Simulation summary

Formula	Space group	Theory	Result
Pd16Zr6Si7	#225	r2SCAN	unit-cell volume 1800 Å³; number of formula units Z 4
Sn2NiRuTa2	#122	MACE-MPA-0 (machine-learned potential)	cell volume V (24 atoms) 451.0 Å³; volume per atom 18.79 Å³
WSSe	#160	LDA	unit cell volume (hexagonal axes) 165.6 Å³; number of formula units Z 3
Mg2GaInZn4	#2	PET-OMAD-S (machine-learned potential)	volume of the unit cell 139.8 Å³; number of formula units Z 1; volume per atom 17.48 Å³
Al2GaInP2Sb2	#3	r2SCAN	unit-cell volume 206.9 Å³; number of atoms in the cell 8
B4SbP3	P-43m	PBEsol	volume of the unit cell (8 atoms) 103.8 Å³; volume per atom 12.98 Å³
Ru3Te5Se	#8	PBE	volume of the conventional unit cell (Z = 2) 423.9 Å³
Ba2AgPF2	#194	r2SCAN	unit cell volume 277.1 Å³; number of formula units Z 2; volume per atom 23.09 Å³
Fe2NbCa3S9	#164	PBEsol	unit cell volume (15 atoms) 293.5 Å³; volume per atom 19.56 Å³
germanium carbide	#45	PET-OMAD-S (machine-learned potential)	conventional cell volume (16 atoms) 183.2 Å³; volume per atom 11.45 Å³
V4Mg6As2O21	#12	r2SCAN	cell volume V (66 atoms) 790.7 Å³; volume per atom 11.98 Å³
potassium hexafluoroantimonate	#148	PBEsol	unit-cell volume (hexagonal axes) 375.7 Å³; number of atoms in the cell 24